Calculated properties

Within r2SCAN+rVV10, orthorhombic F4Pd (#43) is found to have a unit cell volume of 481.6 Å³ and a number of atoms in the cell of 40.

Within EAM (force field), rhombohedral Ta4W (#166) is found to have a volume of the conventional unit cell (hexagonal axes) of 262.7 Å³, a number of atoms in the cell of 15 and a volume per atom of 17.51 Å³.

Within r2SCAN meta-GGA, rhombohedral AlLa2O6Sc (#148) is found to have a conventional cell volume (hexagonal axes) of 362.3 Å³, a number of formula units Z of 3 and a volume per atom of 12.08 Å³.

Within DFT (PBEsol), orthorhombic CN2Ti2V (#44) is found to have a volume of the conventional unit cell of 110.0 Å³ and a number of formula units Z of 2.

monoclinic FeN6Ti5 (#12) was studied in r2SCAN meta-GGA, where its unit cell volume (Z = 2) equals 227.3 Å³.

Within HSE06 hybrid DFT, cubic SSnSr3 (#221) is found to have a unit cell volume of 179.2 Å³ and a number of formula units Z of 1.

hexagonal SnTe2 (#194) was studied in DFT-LDA, where its volume of the unit cell (6 atoms) equals 178.7 Å³.

Within r2SCAN meta-GGA, cubic Ba3Bi4K5O24Zr4 (#215) is found to have a unit cell volume of 584.0 Å³ and a number of formula units Z of 1.